r2SCAN meta-GGA predicts that the (01-12) surface of Ag6SbF12 (R-3) has a work function Φ of 6.3 eV.